Calculated properties

At the optB88-vdW level, Sr4GeS5 in I4 shows a unit cell volume of 536.0 Å³ and a number of formula units Z of 2. At the CHGNet 0.3.0 (machine-learned potential) level, monoclinic AlAsO<sub>4</sub> (aluminum arsenate) in P2/c shows a unit cell volume of 110.0 Å³, a number of atoms in the cell of 12 and a volume per atom of 9.166 Å³. At the DFT-HSE06 level, tetragonal intermetallic Cu<sub>4</sub>Fe<sub>3</sub>Ni in P-4m2 shows a unit cell volume (Z = 1) of 98.32 Å³. At the PET-MAD-S 1.6 (machine-learned potential) level, rhombohedral ordered InP<sub>0.5</sub>Sb<sub>0.5</sub> in R3m shows a unit cell volume (hexagonal axes, 24 atoms) of 722.2 Å³. At the RPBE level, orthorhombic CsYZnSe<sub>3</sub> (cesium yttrium zinc selenide) in Cmcm shows a unit cell volume of 798.5 Å³ and a number of atoms in the cell of 24. At the DFT-HSE06 level, Ca2PbSe3 in P-3m1 shows a unit cell volume (Z = 1) of 164.5 Å³. At the DFT-PBEsol level, tetragonal Sc<sub>2</sub>ZrInN (scandium zirconium indium nitride) in P4/mmm shows a unit cell volume of 86.90 Å³ and a number of formula units Z of 1. At the DFT-HSE06 level, orthorhombic La2 Mn2 O3 Te2 in Immm shows a unit cell volume (Z = 2) of 362.4 Å³. At the SevenNet-0 (machine-learned potential) level, cubic CsW<sub>2</sub>Se<sub>6</sub> (cesium tungsten selenide) in Fd-3m shows a unit cell volume (72 atoms) of 2233 Å³. According to r2SCAN+U, orthorhombic Rb<sub>7</sub>Fe<sub>2</sub>F<sub>11</sub> (rubidium iron fluoride) in Cmmm has a unit cell volume of 771.2 Å³ and a number of atoms in the cell of 40. At the PET-OMat-S (machine-learned potential) level, TiNi2Au in Fm-3m shows a unit cell volume (16 atoms) of 217.1 Å³. According to SevenNet-l3i5 (machine-learned potential), Ti3ZnIn2 in P4/mmm has a unit cell volume (6 atoms) of 107.9 Å³.